Simulation summary

Task: estimate the r2SCAN+rVV10 result for ordered ZnS0.4Se0.4Te0.2 (space group No. 44).
Answer: unit cell volume 444.0 Å³ and number of atoms in the cell 20

Q: What does DFT-r2SCAN give for AlB5N6 (space group No. 146)?
A: The unit cell volume (hexagonal axes) is 237.7 Å³, the number of atoms in the cell is 36 and the volume per atom is 6.604 Å³.

Task: estimate the DFT-r2SCAN result for Be3Te4Zn (space group No. 217).
Answer: unit cell volume 1538 Å³, number of formula units Z 8 and volume per atom 24.03 Å³

Q: What does DFT-r2SCAN give for Gd2Os3Al (space group P63/mmc)?
A: The unit cell volume is 219.4 Å³ and the number of atoms in the cell is 12.

Task: estimate the r2SCANh result for Sn2Te3 (space group No. 166).
Answer: unit cell volume (hexagonal axes) 488.7 Å³, number of formula units Z 3 and volume per atom 32.58 Å³

Q: What does PET-MAD-S 1.6 (machine-learned potential) give for O3Te3W2 (space group No. 35) (remark: doubtful: it relaxed to a cell whose proportions differ from the given one's by over 8%)?
A: The unit cell volume (16 atoms) is 518.4 Å³.

Task: estimate the DFT-PBEsol result for Al4Ir3Pt (space group No. 123).
Answer: unit cell volume 109.2 Å³ and number of formula units Z 1

Task: estimate the RPBE result for HgSe2Sn (space group No. 115).
Answer: unit cell volume 145.0 Å³, number of atoms in the cell 4 and volume per atom 36.26 Å³